geikielite (magnesium titanate) in R$\bar{3}$, Ti-on-Mg antisite (TiMg) | r2SCAN with HSE06 band edges (remark: further charges may be stable) | number of unpaired electrons in the +2 charge state 0.00 | number of unpaired electrons in the +1 charge state 1 | number of unpaired electrons in the 0 charge state 2 | number of unpaired electrons in the -1 charge state 3
La3Co2In4 in P3, Zn substituting for In (next to 3 In and 6 La), 1 in 12 | PBEsol | mean density of states in a window of roughly ±0.4 eV centred on E$_{F}$ 0.835 states/eV per atom
PaZrI$_{6}$ (protactinium zirconium iodide) in P$\bar{3}$1m | r2SCAN+rVV10 | effective mass of electrons 3.10 m0
Y$_{3}$Al$_{4}$Sn$_{2}$ intermetallic in C2/m | r²SCAN | cell volume per atom 23.2 Å³ per atom